Simulation summary

PBE predicts that tetragonal ordered Sn0.125Si0.875 in P-4m2, no. 115 has a conventional cell volume (8 atoms) of 176.8 Å³.
HSEsol gives Ag2S in Cmcm a conventional cell volume (Z = 4) of 277.2 Å³.
r²SCAN predicts that In3Ga7 in C2/m has a conventional cell volume (20 atoms) of 423.6 Å³.
PBEsol predicts that Pt in Fm-3m has a conventional cell volume (4 atoms) of 60.08 Å³.
r²SCAN+rVV10 predicts that BaZr2SnO6 in R3m has a conventional cell volume (hexagonal axes, Z = 3) of 442.5 Å³.
PBEsol gives rhombohedral Ti6Hg3N4 in R-3m, no. 166 a conventional cell volume (hexagonal axes) of 505.8 Å³, a number of formula units Z of 3 and a volume per atom of 12.97 Å³.
r²SCAN predicts that tetragonal ordered CdSe0.5Te0.5 in P4/mmm, no. 123 has a conventional cell volume of 102.5 Å³ and a number of atoms in the cell of 4.
r²SCAN gives Pb2HgS2I2 in C2/m a conventional cell volume (14 atoms) of 467.5 Å³ and a volume per atom of 33.39 Å³.
LDA predicts that tetragonal PbZnCu2S4 in I-42m, no. 121 has a conventional cell volume (16 atoms) of 313.8 Å³.
PBEsol+U predicts that SnO2 in P42/nmc has a conventional cell volume (6 atoms) of 68.21 Å³ and a volume per atom of 11.37 Å³.
PET-OMat-S (machine-learned potential) predicts that tetragonal ZnMgSrSi2 in P42/mmc, no. 131 has a conventional cell volume (10 atoms) of 210.3 Å³.
r²SCAN gives orthorhombic Ni3Fe5 in Cmmm, no. 65 a conventional cell volume (Z = 2) of 183.0 Å³.
r²SCAN+D4 gives NbBr4 in C2/m a conventional cell volume of 591.6 Å³ and a number of formula units Z of 4.
PBEsol predicts that Rb3Ca2Cl7 in I4/mmm has a conventional cell volume of 755.6 Å³, a number of atoms in the cell of 24 and a volume per atom of 31.48 Å³.
r²SCAN predicts that Al3O3(PO4) in R3m has a conventional cell volume (hexagonal axes, 33 atoms) of 334.3 Å³ and a volume per atom of 10.13 Å³.
PBEsol gives CaCu2Si2 in I4/mmm a conventional cell volume of 157.9 Å³ and a number of formula units Z of 2.
r²SCAN+rVV10 predicts that K3Hg2PaSe6 in C2/m has a conventional cell volume of 707.8 Å³, a number of atoms in the cell of 24 and a volume per atom of 29.49 Å³.
r²SCAN gives BeHgGe2As4 in Fmm2 a conventional cell volume of 716.1 Å³ and a number of atoms in the cell of 32.
r²SCAN+U predicts that monoclinic FeNi15Sr16O48 in Cm, no. 8 has a conventional cell volume (160 atoms) of 1930 Å³ and a volume per atom of 12.06 Å³.
r²SCAN gives triclinic Ga5V4O16(AsO4)·H2O in P1, no. 1 a conventional cell volume (Z = 1) of 555.7 Å³.
PET-OMAD-S (machine-learned potential) predicts that orthorhombic HgCdSTe in Pmm2, no. 25 has a conventional cell volume of 118.0 Å³ and a number of formula units Z of 1.
r²SCAN predicts that trigonal Hf2O6C in P321, no. 150 has a conventional cell volume (9 atoms) of 108.1 Å³.
PET-OMat-S+D3(BJ) (machine-learned potential) gives tetragonal K2GeBr6 in I4/m, no. 87 a conventional cell volume (18 atoms) of 550.2 Å³ and a volume per atom of 30.57 Å³.
r²SCAN gives tetragonal InMo2Ti in P4/nmm, no. 129 a conventional cell volume of 142.8 Å³ and a number of formula units Z of 2.